When NbTaSi (P3m1, No. 156) is calculated with PET-OMAD-S (machine-learned potential), the elastic stiffness coefficient c<sub>44</sub> is 86.82 GPa, the Voigt-Reuss-Hill Poisson ratio ν<sub>VRH</sub> is 0.353, the longitudinal wave velocity of the polycrystalline aggregate is 4.968 km s⁻¹, the transverse sound velocity v<sub>t</sub> of the polycrystalline aggregate is 2.367 km s⁻¹ and the Θ<sub>D</sub> (elastic) is 306.7 K.

When Ga<sub>9</sub>Ir<sub>2</sub>Np<sub>3</sub> (I4/mmm, No. 139) is calculated with DFT-r2SCAN, the mass density is 10.64 g/cm^3, the signed distance to the hull of all other phases (positive above) is 105 meV per atom, the cohesive energy E<sub>c</sub> is 4.27 eV/atom and the total density of states (TDOS) at E<sub>F</sub> is 0.47 per eV per atom.

When Li<sub>3</sub>NbO<sub>4</sub> (lithium orthoniobate) (P6<sub>3</sub>mc, No. 186) is calculated with DFT-r2SCAN, the theoretical band gap E<sub>g</sub> is 5.8 eV.

We ran DFT-r2SCAN on Ba2LaPaO6 (Fm-3m) and found that its mass density is 6.64 g/cm^3, its signed distance to the hull of all other phases (positive above) is 85 meV per atom and its cohesive energy E<sub>c</sub> is 6.63 eV/atom.